First-principles data

cubic TcTeS (F-43m) was studied in r2SCAN meta-GGA, where its electronic density of states N(EF) with SO coupling equals 0.04 per eV per atom.
Within r²SCAN+rVV10, trigonal cesium silver lead bromide (Cs3AgPb2Br9) (P-3m1) is found to have an electronic density of states N(EF) with SO coupling of 0.32 per eV per atom.